First-principles data

crystal  space group  functional  result
SrRh2(SeO3)4  P2/m  r²SCAN  elastic constant (C46) -0.6 GPa
Cs<sub>2</sub>AgAuCl<sub>6</sub>  I4/mmm, no. 139  r2SCAN+rVV10  elastic constant (C11) 43.7 GPa; elastic constant (C12) 22.6 GPa; elastic constant (C13) 9.2 GPa; elastic constant (C33) 42.2 GPa; elastic constant (C44) 8.5 GPa; elastic constant (C66) 16.8 GPa
YMgRhIn<sub>3</sub>  Pmma, no. 51  r²SCAN  elastic constant (C44) 53.4 GPa; elastic constant (C55) 44.6 GPa; elastic constant (C66) 61.9 GPa
K<sub>2</sub>U<sub>3</sub>Te<sub>4</sub>O<sub>18</sub>  P-1, no. 2  r²SCAN  elastic constant (C44) 29.8 GPa; elastic constant (C55) 19.8 GPa; elastic constant (C66) 25.9 GPa; elastic constant (C14) 1.5 GPa; elastic constant (C15) -3.0 GPa; elastic constant (C16) 2.9 GPa
NaNiF3  Pnma  r2SCAN+U  elastic constant (C44) 30.9 GPa; elastic constant (C55) 48.5 GPa; elastic constant (C66) 39.0 GPa
Ba(ClO<sub>3</sub>)<sub>2</sub>·H<sub>2</sub>O  C2/c, no. 15  r²SCAN  elastic constant (C44) 20.8 GPa; elastic constant (C55) 14.3 GPa; elastic constant (C66) 12.6 GPa; elastic constant (C15) 3.2 GPa; elastic constant (C25) -2.6 GPa; elastic constant (C35) 2.2 GPa
Pd<sub>5</sub>Cu<sub>3</sub>  Cmmm, no. 65  r²SCAN  elastic constant (C11) 199 GPa; elastic constant (C12) 164 GPa; elastic constant (C13) 159 GPa; elastic constant (C22) 219 GPa; elastic constant (C23) 152 GPa; elastic constant (C33) 215 GPa
Ca2Mg(PO4)2·2H2O  P-1  r²SCAN  elastic constant (C11) 172 GPa; elastic constant (C12) 53.2 GPa; elastic constant (C13) 38.1 GPa; elastic constant (C22) 176 GPa; elastic constant (C23) 58.1 GPa; elastic constant (C33) 153 GPa
PdSnP  P21/c  r²SCAN  elastic constant (C44) 77.9 GPa; elastic constant (C55) 79.4 GPa; elastic constant (C66) 34.2 GPa; elastic constant (C15) 5.4 GPa; elastic constant (C25) -1.8 GPa; elastic constant (C35) -7.4 GPa
C<sub>14</sub>H<sub>18</sub>Br<sub>2</sub>N<sub>2</sub>Pd  P-1, no. 2  r2SCAN+rVV10  elastic constant (C11) 12.2 GPa; elastic constant (C12) 10.4 GPa; elastic constant (C13) 8.6 GPa; elastic constant (C22) 25.9 GPa; elastic constant (C23) 11.7 GPa; elastic constant (C33) 21.5 GPa
Ba<sub>6</sub>PtAgIn  P312, no. 149  r²SCAN  elastic constant (C11) 25.7 GPa; elastic constant (C12) 12.3 GPa; elastic constant (C13) 12.0 GPa; elastic constant (C33) 22.5 GPa; elastic constant (C44) 7.1 GPa; elastic constant (C15) 1.7 GPa
CrPd<sub>5</sub>Se  P4/mmm, no. 123  r²SCAN  elastic constant (C11) 192 GPa; elastic constant (C12) 128 GPa; elastic constant (C13) 126 GPa; elastic constant (C33) 184 GPa; elastic constant (C44) 58.1 GPa; elastic constant (C66) 63.5 GPa
HfSnSb  P4/nmm  r²SCAN  elastic constant (C11) 164 GPa; elastic constant (C12) 77.9 GPa; elastic constant (C13) 48.1 GPa; elastic constant (C33) 192 GPa; elastic constant (C44) 39.4 GPa; elastic constant (C66) 96.7 GPa
Hf<sub>3</sub>B<sub>4</sub>  Immm, no. 71  r²SCAN  elastic constant (C44) 215 GPa; elastic constant (C55) 219 GPa; elastic constant (C66) 230 GPa
CsCeP2S6  P21/c  r2SCAN+rVV10  elastic constant (C46) -4.7 GPa
NiSc<sub>6</sub>Se<sub>5</sub>  C2/m, no. 12  r²SCAN  elastic constant (C46) 6.5 GPa
Sc6Cu2O  P21/c  r²SCAN  elastic constant (C44) 61.8 GPa; elastic constant (C55) 47.5 GPa; elastic constant (C66) 39.2 GPa; elastic constant (C15) 1.5 GPa; elastic constant (C25) 1.0 GPa; elastic constant (C35) -2.1 GPa
C<sub>7</sub>H<sub>4</sub>Ag<sub>2</sub>O<sub>6</sub>S  P-1, no. 2  r2SCAN+rVV10  elastic constant (C11) 74.5 GPa; elastic constant (C12) 23.3 GPa; elastic constant (C13) 27.8 GPa; elastic constant (C22) 34.3 GPa; elastic constant (C23) 35.5 GPa; elastic constant (C33) 109 GPa
Ba<sub>8</sub>Ta<sub>7</sub>O<sub>24</sub>  P3m1, no. 156  r²SCAN  elastic constant (C11) 238 GPa; elastic constant (C12) 87.5 GPa; elastic constant (C13) 78.7 GPa; elastic constant (C33) 209 GPa; elastic constant (C44) 47.6 GPa; elastic constant (C14) -0.6 GPa
PtCuGa  P3m1, no. 156  r²SCAN  elastic constant (C11) 251 GPa; elastic constant (C12) 122 GPa; elastic constant (C13) 61.3 GPa; elastic constant (C33) 250 GPa; elastic constant (C44) 33.2 GPa; elastic constant (C14) -37.3 GPa
SrMg<sub>2</sub>NiF<sub>8</sub>  Cmmm, no. 65  r2SCAN+U  elastic constant (C11) 195 GPa; elastic constant (C12) 18.3 GPa; elastic constant (C13) 90.0 GPa; elastic constant (C22) 191 GPa; elastic constant (C23) 36.4 GPa; elastic constant (C33) 166 GPa
Rh<sub>3</sub>CuAl<sub>4</sub>  Pmmm, no. 47  r²SCAN  elastic constant (C44) 15.2 GPa; elastic constant (C55) 117 GPa; elastic constant (C66) 121 GPa
Y2ZnInAl  P21/m  r²SCAN  elastic constant (C11) 91.1 GPa; elastic constant (C12) 50.0 GPa; elastic constant (C13) 52.6 GPa; elastic constant (C22) 118 GPa; elastic constant (C23) 43.6 GPa; elastic constant (C33) 97.8 GPa
CsNa<sub>3</sub>Li<sub>12</sub>Ge<sub>4</sub>O<sub>16</sub>  I4/m, no. 87  r²SCAN  elastic constant (C11) 106 GPa; elastic constant (C12) 51.8 GPa; elastic constant (C13) 50.4 GPa; elastic constant (C33) 129 GPa; elastic constant (C44) 39.1 GPa; elastic constant (C66) 46.8 GPa